1. NaFeBr3 (Ama2): r²SCAN+U+rVV10 shifted to the HSE06 gap a-axis refractive index at 589 nm 1.78, refractive index nb at 589 nm 1.77, RI at 589 nm (along c) 1.81
2. α-GeTe (R3m), Zr on Ge's site: r²SCAN+rVV10 with HSE06 band edges (remark: further charges may be stable) emission linewidth at room temperature for hole capture by the +1 charge state 0.17 eV